When Mn3Ni7Ge2 (space group I4/mmm) is calculated with r²SCAN, the formation energy is -0.26 eV/atom.
When Mg₂NiBr₆ (space group C2/m, no. 12) is calculated with HSE06, the max abs(m) in Ni atomic spheres is 1.65 μB.
We ran r²SCAN on LiO₂ (space group Pbca, no. 61) and found that its first moment of the normalized phonon density of states is 356 cm⁻¹, its Debye temp. (from avg. phonon frequency) is 683 K, its width of the widest forbidden frequency range between phonon bands is 699 cm⁻¹, its ZPVE is 66.2 meV per atom and its heat capacity per unit mass at constant volume and 298 K is 1.51 J g⁻¹ K⁻¹.
When W₂NiIr (space group Pmm2, no. 25) is calculated with r²SCAN, the zz component of the Ni electric-field-gradient tensor in its principal axis system is 0.80 ×10²¹ V/m², the electric field gradient asymmetry η at the nickel nucleus is 0.66, the magnitude of the Ni quadrupole coupling constant is 3.14 MHz and the highest Ni NQR frequency is 1.68 MHz.